Computed values

We ran DFT-PBE on cubic MnCu3 in Pm-3m, cubic (remark: not the ground state) and found that its total magnetic moment is 3.99 μB/formula unit.
When tetragonal SrAg2CuF8 in I-4, tetragonal is calculated with DFT-r2SCAN (remark: another spin order may be lower), the total magnetic moment is 1.00 μB/formula unit.
We ran r²SCAN+rVV10 on orthorhombic Ac3ThPSe5 in Pmn2_1, orthorhombic and found that its total magnetic moment is 0.00 μB/formula unit.
We ran DFT-r2SCAN on Ca3MgSb3 in R3c and found that its total magnetic moment is 0.00 μB/formula unit.
When rhombohedral AuPbSn in R3m, rhombohedral is calculated with DFT-r2SCAN, the total magnetic moment is 0.00 μB/formula unit.
We ran vdW-DF-cx on orthorhombic Mn2Pd3Au3 in Pmmm, orthorhombic (remark: another spin order may be lower) and found that its total magnetic moment is 9.19 μB/formula unit.
When hexagonal UPd2Al3 in P6/mmm, hexagonal is calculated with optB88-vdW+SOC (remark: not the ground state), the total magnetic moment is 1.71 μB/formula unit.
When SrCa2O3 in P-3m1 is calculated with DFT-r2SCAN, the total magnetic moment is 0.00 μB/formula unit.
We ran DFT-r2SCAN on monoclinic Sc6N5 in C2/m, monoclinic and found that its total magnetic moment is 0.00 μB/formula unit.
When tetragonal Ti4Ni4Ge7 in I4/mmm, tetragonal is calculated with DFT-r2SCAN, the total magnetic moment is 0.00 μB/formula unit.
When hexagonal FeGa2Al6 in P-62m, hexagonal is calculated with r²SCAN+SOC, the total magnetic moment is 0.45 μB/formula unit.
We ran r²SCAN+U on triclinic Fe9O10 in P-1, triclinic and found that its total magnetic moment is 0.00 μB/formula unit.
We ran DFT-r2SCAN on monoclinic Hf4Cr3N7 in C2/m, monoclinic (remark: another spin order may be lower) and found that its total magnetic moment is 8.13 μB/formula unit.
We ran DFT-r2SCAN on rhombohedral Sc2RuCo3 in R-3m, rhombohedral (remark: doubtful: two programs disagree under PBEsol) and found that its total magnetic moment is 4.45 μB/formula unit.
We ran DFT-r2SCAN on V2BiO6 in P42/mnm (remark: another spin order may be lower) and found that its total magnetic moment is 1.00 μB/formula unit.
We ran mTASK on Mn3Al2B2 in Cmmm (remark: other calculations of this phase find no net moment) and found that its total magnetic moment is 8.35 μB/formula unit.
We ran DFT-HSE06 on monoclinic Cu2HgSnTeS3 in Cm, monoclinic and found that its total magnetic moment is 0.00 μB/formula unit.
We ran DFT-r2SCAN on hexagonal SrPd2H2 in P6/mmm, hexagonal and found that its total magnetic moment is 0.00 μB/formula unit.
We ran DFT-PBEsol on trigonal MnWSb2 in P-3m1, trigonal (remark: another spin order may be lower) and found that its total magnetic moment is 3.60 μB/formula unit.
When trigonal Lu7HfCu8Si8 in P-3m1, trigonal is calculated with DFT-r2SCAN, the total magnetic moment is 0.00 μB/formula unit.
When LiYbW2O8 in P2/c is calculated with r²SCAN+rVV10 (remark: in its own antiferromagnetic order), the total magnetic moment is 0.00 μB/formula unit.
When RbPuSnBr6 in P1 is calculated with r²SCAN+rVV10, the total magnetic moment is 5.00 μB/formula unit.
When rhombohedral BiSiS3 in R-3, rhombohedral is calculated with r²SCAN+rVV10, the total magnetic moment is 0.00 μB/formula unit.
We ran optB88-vdW on marcasite-type iron diselenide and found that its total magnetic moment is 0.00 μB/formula unit.
We ran r²SCAN+U+rVV10 on rhombohedral GdTi14Ge16TaO48 in R3, rhombohedral (remark: the magnetic order is undecided) and found that its total magnetic moment is 7.00 μB/formula unit.
When double perovskite Ba2MoNiO6 in Fm-3m is calculated with DD-PBE0 (remark: not the ground state), the total magnetic moment is 2.0 μB/formula unit.
We ran r²SCAN+U on orthorhombic Rb2CrCl5·H2O in Pnma, orthorhombic and found that its total magnetic moment is 0.00 μB/formula unit.
When Pd2Al3O7 in P3 is calculated with DFT-r2SCAN (remark: the magnetic order is undecided), the total magnetic moment is 0.18 μB/formula unit.
When monoclinic sodium metathioantimonite in C2/m, monoclinic is calculated with DFT-r2SCAN, the total magnetic moment is 0.00 μB/formula unit.
We ran HSEsol on orthorhombic Cs3MgInSn3 in P2_12_12_1, orthorhombic and found that its total magnetic moment is 0.00 μB/formula unit.
When Ba(OH)2 in I4mm is calculated with r²SCAN+rVV10, the total magnetic moment is 0.00 μB/formula unit.
When tetragonal MnCoGa2 in P4/mmm, tetragonal is calculated with DFT-PBEsol, the total magnetic moment is 2.25 μB/formula unit.